DFT results

formula, symmetry, system, theory, adsorption energy of atomic hydrogen at the GGA-RPBE level [eV], DFT-RPBE OH adsorption energy [eV], RPBE-calculated ΔE_ads(H) − ΔE_ads(OH) [eV]
ZrAl3-type Pd3Tl, I4/mmm, (114) surface, RPBE, -0.41, 0.80, -1.21